- beta-Si3N4 in P63/m, holes: PBEsol on HSE06 bands (remark: The power factor isn't converged with the carriers' mesh of wavevectors) drift mobility μa along a at T = 300 K 150 cm² V⁻¹ s⁻¹, carrier drift mobility in the c direction at 300 K 84 cm² V⁻¹ s⁻¹
- chalcopyrite CuBSe2, p-type transport: PBEsol on HSE06 bands + SOC drift mobility at 300 K 790 cm² V⁻¹ s⁻¹, weighted mobility μw at 300 K 340 cm² V⁻¹ s⁻¹, diffusion coefficient D at 300 K 20 cm²/s, momentum relaxation time at 300 K 220 fs, percent of resistivity from LA and TA phonons (rounded to the nearest 5%) 10, conductivity effective mass at 300 K 0.48 m_e